Calculated properties

[r2SCAN] Cu2Mo2O5 in P21/c: E_form = -1.56 eV per atom
[PBEsol + spin-orbit coupling] Nb1 Ta4 W1 in P4/mmm: superconducting gap Δ = 0.59 meV, relative width of the superconducting gap distribution = 35 %, London penetration depth λL = 36 nm, coherence length in the superconducting state = 120 nm, phonon-enhanced Sommerfeld coefficient = 26 mJ/(K² mol of formula units), electronic density of states N(EF) for both spin directions = 1.08 per eV per atom
[r2SCAN+U] Ni9 O10 Zn1(101) surface in P-1, terminated by 2 O (out of Ni2O2) over 2 Ni (out of Ni2O2), Ni2O2 and ZnNiO2, from the bulk band edges: CBM depth below vacuum = 4.25 eV
[r2SCAN] Al6 Co1 Ga2(10-10) surface in P-62m, 17.8 Å slab: surface energy σ = 0.96 J/m2
[LDA] SrGeF in R-3m: mh* (harmonic average over directions) = 0.760 mₑ, Hill-averaged shear modulus GH = 40.28 GPa, polycrystalline Young's modulus (Hill) = 101.1 GPa, VRH Poisson's ratio = 0.255, polycrystalline longitudinal elastic wave velocity vl = 4.940 km/s
[r2SCAN] melt-quenched amorphous Fe–Ni–B (59 at.% Fe, 17 at.% Ni and 24 at.% B) (remark: a learned potential made the glass): ρ = 7.478 g/cc, average coordination number = 11.99, avg. bond length = 2.423 Å, energy of formation = -0.015 eV per atom
[r2SCAN] As1 Ge1 Pd2 in Pmc21: volume per atom = 16.7 A^3/atom
[r2SCAN] Ca5 Mn1 P4 in Cm: E above hull = 52 meV atom⁻¹, cohesive energy (E_coh) = 3.91 eV per atom, mass density = 2.56 g/cc
[r2SCAN+rVV10] C6H8Li2O4 in P-1: E above hull = 77 meV atom⁻¹, cohesive energy (E_coh) = 4.77 eV per atom, mass density = 1.51 g/cc
[DD-RSH-CAM] Mg2 S2 Se1 Zn1 in Cmc21, missing sulfur atom: (2+/0) defect level above the top of the valence band = 2.55 eV, (2+/0) defect level below the bottom of the conduction band = 2.14 eV, (0/1-) defect level above the top of the valence band = 4.38 eV, (0/1-) defect level below the bottom of the conduction band = 0.31 eV
[r2SCAN and r2SCAN+rVV10] Cu1 Ge1 La3 Se7 in P63: largest component of the Pockels tensor = 1.07 pm/V, largest product of the cubed refractive index and the Pockels coefficient = 24.1 pm/V, largest electro-optic n³r normalised to the permittivity along the field = 1.59 pm/V
[r2SCAN] Ag2 Ba1 Zn1 in R3m: bare intraband plasma frequency ħω_p = 4.69 eV, lowest bare plasma energy over all polarisations = 2.82 eV, lowest-energy plasmon = 7.40 eV, plasmonic FOM (−Re ε/Im ε) at 633 nm = 1.0, total solar absorptance of an opaque surface = 34 %, visible light transmittance of a 10 nm film = 46 %